Task: estimate the PBEsol result for the scandium telluride Sc₈Te (#139).
Answer: conventional cell volume (Z = 2) 411.5 Å³